Computed values

monoclinic Ag2 Ga2 S3 Se1 (C2, monoclinic) by PBEsol, with HSE06's band energies => τm (holes) 25 fs, mobility of holes along the most favourable axis, computed using full matrix elements 90 cm²/(V s), absolute value of the Seebeck coefficient S at p = 10¹⁸ cm⁻³ (p-type, same model) 450 μV/K, hole DOS effective mass from the HSE06 band structure 0.95 m_e, μ(m*_DOS/m0)^(3/2) for electrons 44 cm²/(V s), hole mobility weighted by the density-of-states effective mass to the power 3/2 51 cm²/(V s)
Ca3SnTe4 (P4/mmm) by PBEsol, with HSE06's band energies => τm (holes) 14 fs, hole mobility parallel to the c axis of a uniaxial crystal 5 cm²/(V s), mobility of holes along the most favourable axis, computed using full matrix elements 380 cm²/(V s), absolute value of the Seebeck coefficient S at p = 10¹⁸ cm⁻³ (p-type, same model) 370 μV/K, hole DOS effective mass from the HSE06 band structure 0.49 m_e, electron mobility perpendicular to the c axis in a tetragonal, trigonal or hexagonal crystal 230 cm²/(V s)